Q: What does DFT (LDA) give for Mg₅Se₂Te₃ (I4̄m2)?
A: The volume of the conventional unit cell is 601.7 Å³ and the number of formula units Z is 2.

Q: What does DFT-HSE06 give for Nb₂MoO₈ (Cmm2)?
A: The conventional cell volume is 304.4 Å³ and the number of formula units Z is 2.